Task: estimate the r2SCAN+rVV10 result for Ag2CdGeTe2S2 (space group C2).
Answer: unit cell volume (16 atoms) 425.8 Å³

Task: estimate the r2SCAN+rVV10 result for monoclinic CdInGaTe2Se2 (space group #5).
Answer: unit cell volume 429.2 Å³, number of atoms in the cell 14 and volume per atom 30.66 Å³

Q: What does DFT-PBE give for trigonal HfNbTiN3 (space group #156)?
A: The unit cell volume is 64.91 Å³, the number of atoms in the cell is 6 and the volume per atom is 10.82 Å³.

Q: What does MACE-MPA-0 (machine-learned potential) give for monoclinic Ti4CN2O (space group #10)?
A: The unit cell volume is 77.97 Å³ and the number of atoms in the cell is 8.

Task: estimate the DFT (r2SCAN) result for orthorhombic Zn2CdS3 (space group #36).
Answer: unit cell volume (24 atoms) 512.8 Å³ and volume per atom 21.37 Å³

Q: What does hybrid DFT (HSE06) give for tetragonal Mg2Zn3S4Se (space group #119)?
A: The unit cell volume is 433.2 Å³, the number of formula units Z is 2 and the volume per atom is 21.66 Å³.

Q: What does DFT-PBEsol give for hexagonal Hf4PbC2As (space group #187)?
A: The unit cell volume is 131.8 Å³, the number of atoms in the cell is 8 and the volume per atom is 16.48 Å³.

Q: What does PBE+D3 give for MoSi2-type Hf2Cu (space group #139)?
A: The unit cell volume (Z = 2) is 109.3 Å³ and the volume per atom is 18.22 Å³.

Q: What does PET-OMAD-S (machine-learned potential) give for rhombohedral In2Al5P3As4 (space group #160)?
A: The unit cell volume (hexagonal axes) is 975.6 Å³ and the number of atoms in the cell is 42.

Task: estimate the AM05 result for Ba2Pd2Ag (space group C2/m).
Answer: unit cell volume (Z = 2) 258.3 Å³

Q: What does DFT (r2SCAN) give for hexagonal YHfGe2N5 (space group #187)?
A: The unit cell volume (9 atoms) is 121.1 Å³ and the volume per atom is 13.46 Å³.

Q: What does r2SCAN+rVV10 give for rhombohedral SrCa8Sb6 (space group #148)?
A: The unit cell volume (hexagonal axes, Z = 3) is 1545 Å³ and the volume per atom is 34.33 Å³.